First-principles data

Ir₂WTe₆ (space group P1̄, #2); PET-MAD, harmonic, at constant volume, on a structure that the potential relaxed and DFT didn't; harmonic vibrational heat capacity at T = 298 K using a machine-learning force field (MLFF) 216.9 J/(mol K)
Li2CaSn2Te4 (space group R-3m), element: Sn; a learned potential, harmonic, at constant volume, without any electrons' part, on a structure that the potential relaxed and DFT didn't; harmonic vibrational heat capacity at T = 298 K using a machine-learning force field (MLFF) 213.3 J/(mol K)
Cs₄Pt (space group P2₁/m, #11); a learned potential, harmonic, at constant volume, without any electrons' part, on a structure that the potential relaxed and DFT didn't; harmonic vibrational heat capacity at T = 298 K using a machine-learning force field (MLFF) 124.0 J/(mol K)
Zn2MoO5 (space group C2/m); PET-MAD, harmonic, at constant volume, on a structure that the potential relaxed and DFT didn't; harmonic vibrational heat capacity at T = 298 K using a machine-learning force field (MLFF) 155.2 J/(mol K)
VRu2B (space group Cmce); PET-OMat, harmonic, at constant volume, on a structure that the potential relaxed and DFT didn't; harmonic vibrational heat capacity at T = 298 K using a machine-learning force field (MLFF) 84.4 J/(mol K)
Nb₂PdSn₂ (space group Pbcm, #57); PET-MAD, harmonic, at constant volume, on a structure that the potential relaxed and DFT didn't; harmonic vibrational heat capacity at T = 298 K using a machine-learning force field (MLFF) 119.5 J/(mol K)
In2AsP (space group P-4m2), element: In; a learned potential, harmonic, at constant volume, on a structure that the potential relaxed and DFT didn't; harmonic vibrational heat capacity at T = 298 K using a machine-learning force field (MLFF) 92.0 J/(mol K)
BaMoAgP3 (space group Pm); PET-MAD, harmonic, at constant volume, on a structure that the potential relaxed and DFT didn't; harmonic vibrational heat capacity at T = 298 K using a machine-learning force field (MLFF) 135.6 J/(mol K)
Y₂Cu₂MgS₅ (space group Cmcm, #63); PET-MAD, harmonic, at constant volume, on a structure that the potential relaxed and DFT didn't; harmonic vibrational heat capacity at T = 298 K using a machine-learning force field (MLFF) 229 J/(mol K)
Bi2RuO7 (space group Cmcm); PET-MAD, harmonic, at constant volume, on a structure that the potential relaxed and DFT didn't; harmonic vibrational heat capacity at T = 298 K using a machine-learning force field (MLFF) 198 J/(mol K)
YCuAlP (space group P4̄m2, #115); PET-MAD, harmonic, at constant volume, on a structure that the potential relaxed and DFT didn't; harmonic vibrational heat capacity at T = 298 K using a machine-learning force field (MLFF) 91.2 J/(mol K)
WO₃ (space group P4̄2₁c, #114); a learned potential, harmonic, at constant volume, on a structure that the potential relaxed and DFT didn't; harmonic vibrational heat capacity at T = 298 K using a machine-learning force field (MLFF) 71.6 J/(mol K) [lab value: WO3 (P21/c): heat capacity = 73.8 J/(mol K) (298 K)]